DFT results

Be2(BH4)F3 (P21), orbitals: B Be F H by r2SCAN+rVV10 => F p contribution to the monolayer valence band maximum 1 %, relative H-s weight at the valence band edge of the isolated layer 45 %, B s-orbital character of the CBM in the freestanding monolayer 10 %, B p-orbital character of the CBM in the freestanding monolayer 3 %, Be s-orbital character of the CBM in the freestanding monolayer 45 %, Be p-orbital character of the CBM in the freestanding monolayer 10 %